Calculated properties

Crystal  Symmetry  System  experimental value  Method  Calculated bandgap [eV]
monoclinic NaGaTi2O6  Pm  nonmagnetic calculation  -  DFT-r2SCAN  3.39
reidite-type hafnium(IV) silicate  -  -  HfSiO4 (amorphous): band gap = 6.0 eV  HSE06@PBE  6.99